trigonal Gd2SbI2 in P-3m1, trigonal
functional: r2SCAN+rVV10
daylight through a 10 nm film: 52 %
width of hyperbolic range: 0.54 eV
mean interband ε2 from 800 to 2500 nm: 2.0

tetragonal Y4PS3 in I4/mmm, tetragonal
functional: r²SCAN
daylight through a 10 nm film: 87 %
width of hyperbolic range: 0.00 eV
mean interband ε2 from 800 to 2500 nm: 7.5

rhombohedral Cs2Pd2Au in R-3m, rhombohedral
functional: r2SCAN+rVV10
daylight through a 10 nm film: 67 %
width of hyperbolic range: 0.00 eV
mean interband ε2 from 800 to 2500 nm: 7.8

Sr3GaAlGe2 in Imm2
functional: r²SCAN
daylight through a 10 nm film: 28 %
width of hyperbolic range: 0.47 eV
mean interband ε2 from 800 to 2500 nm: 7.5

Ag3F2 in I4/mmm
functional: r²SCAN
daylight through a 10 nm film: 78 %
width of hyperbolic range: 1.19 eV
mean interband ε2 from 800 to 2500 nm: 0.00

orthorhombic Y3Se2S in Immm, orthorhombic
functional: r²SCAN
daylight through a 10 nm film: 70 %
width of hyperbolic range: 0.00 eV
mean interband ε2 from 800 to 2500 nm: 19